AgI₃ (space group R-3m); GFN1-xTB (tight binding); volume of the conventional unit cell (hexagonal axes): 459.6 Å³; number of formula units Z: 3
Ba₂CaO₆Se (space group Fm-3m); PBE0; volume of the conventional unit cell: 547.6 Å³; number of atoms in the cell: 40